| Compound | Symmetry | System | Functional | Result |
|---|---|---|---|---|
| rhombohedral KGeP | R3m | - | TASK | hole mass (harmonic mean over directions) 0.734 m_e |
| CsLaCdTe3 | Cmcm | at 300 K | r2SCAN+rVV10 | frequency below which heat is carried (50%) 29 cm-1; frequency below which heat is carried (90%) 83 cm-1 |
| KCuSc2S4 | R3m | (11-20) surface | r2SCAN+rVV10 | surface energy 0.79 J/m2 |
| Sc2RuSi2 | C2/m | - | r2SCAN meta-GGA | superconducting gap 0.083 meV; London penetration depth 110 nm; coherence length 380 nm; Sommerfeld coefficient with phonon enhancement 10 mJ/(K² mol of formula units); states of both spins at Fermi level 0.62 per eV per atom; plasma energy 2.1 eV |